DFT (r2SCAN) gives Ga6Rh5Co (Immm) an average Co Bader charge of -0.10 e, an average Rh Bader charge of -0.71 e and an average Ga Bader charge of 0.61 e.
DFT (r2SCAN) gives Mo13Nb3 (Pm-3m) an average Nb Bader charge of 0.67 e and an average Mo Bader charge of -0.15 e.
r2SCAN+rVV10 gives C5H4CuN2O4 (P2_1/c) an average Cu Bader charge of 1.25 e, an average C Bader charge of 1.07 e, an average O Bader charge of -1.22 e, an average N Bader charge of -1.33 e and an average H Bader charge of 0.23 e.
DFT (r2SCAN) gives In3Ag8Sr3 (Immm) an average Sr Bader charge of 1.40 e, an average Ag Bader charge of -0.51 e and an average In Bader charge of -0.03 e.
r2SCAN+U predicts that bixbyite-type Ni2O3 has an average Ni Bader charge of 1.46 e and an average O Bader charge of -0.98 e.
DFT (r2SCAN) predicts that AlPdHo (Pnma) has an average Ho Bader charge of 1.53 e, an average Pd Bader charge of -2.50 e and an average Al Bader charge of 0.97 e.
r2SCAN+U gives Ti2CaO4 (Cmcm) an average Ca Bader charge of 1.56 e, an average Ti Bader charge of 2.02 e and an average O Bader charge of -1.40 e.
DFT (r2SCAN) gives ZrSc3N4 (Cmmm) an average Sc Bader charge of 1.83 e, an average Zr Bader charge of 2.17 e and an average N Bader charge of -1.92 e.
DFT (r2SCAN) gives Ag2MgCa6 (Immm) an average Ca Bader charge of 1.14 e, an average Mg Bader charge of -2.15 e and an average Ag Bader charge of -2.33 e.
r2SCAN+rVV10 gives ZnAgCsI4 (P2_1/m) an average Cs Bader charge of 0.84 e, an average Ag Bader charge of 0.36 e, an average Zn Bader charge of 0.82 e and an average I Bader charge of -0.50 e.
DFT (r2SCAN) predicts that Au4PtPd (Amm2) has an average Pd Bader charge of 0.08 e, an average Pt Bader charge of -0.09 e and an average Au Bader charge of 0.00 e.
DFT (r2SCAN) gives Sn6Mg6Ba (Immm) an average Ba Bader charge of 1.15 e, an average Mg Bader charge of 1.47 e and an average Sn Bader charge of -1.66 e.
r2SCAN+U predicts that VZrO4 (C2/m) has an average Zr Bader charge of 2.68 e, an average V Bader charge of 2.21 e and an average O Bader charge of -1.22 e.
DFT (r2SCAN) gives Ta2Pt3Se8 (Pbam) an average Pt Bader charge of -0.08 e, an average Ta Bader charge of 1.86 e and an average Se Bader charge of -0.43 e.
r2SCAN+U gives TiFe2Ba3O9 (P-3m1) an average Ba Bader charge of 1.58 e, an average Fe Bader charge of 1.94 e, an average Ti Bader charge of 2.33 e and an average O Bader charge of -1.22 e.
DFT (r2SCAN) predicts that FrReO4 (I41/a) has an average Fr Bader charge of 0.95 e, an average Re Bader charge of 2.92 e and an average O Bader charge of -0.97 e.
DFT (r2SCAN) predicts that GaMgAgF6 (P-31c) has an average Ag Bader charge of 0.84 e, an average Mg Bader charge of 1.79 e, an average Ga Bader charge of 2.19 e and an average F Bader charge of -0.80 e.
DFT (r2SCAN) predicts that Co5Hf2B4 (Fmmm) has an average Hf Bader charge of 1.81 e, an average Co Bader charge of -0.35 e and an average B Bader charge of -0.47 e.
DFT (r2SCAN) gives Ga4Au3AgY2 (P-4m2) an average Y Bader charge of 1.79 e, an average Ag Bader charge of -0.44 e, an average Au Bader charge of -1.36 e and an average Ga Bader charge of 0.23 e.
DFT (r2SCAN) gives Pt4Cu3 (C2/m) an average Pt Bader charge of -0.26 e and an average Cu Bader charge of 0.35 e.
DFT (r2SCAN) gives GaRhRuNb (F-43m) an average Nb Bader charge of 1.36 e, an average Ru Bader charge of -0.83 e, an average Rh Bader charge of -0.86 e and an average Ga Bader charge of 0.33 e.
DFT (r2SCAN) gives SnRuNbLi (F-43m) an average Li Bader charge of 0.83 e, an average Nb Bader charge of 0.92 e, an average Ru Bader charge of -1.47 e and an average Sn Bader charge of -0.29 e.
DFT (r2SCAN) predicts that IrCuSiS4 (Imma) has an average Cu Bader charge of 0.56 e, an average Ir Bader charge of 0.62 e, an average Si Bader charge of 2.35 e and an average S Bader charge of -0.88 e.
DFT (r2SCAN) predicts that Pd10CaSr (Pmmm) has an average Sr Bader charge of 1.44 e, an average Ca Bader charge of 1.48 e and an average Pd Bader charge of -0.29 e.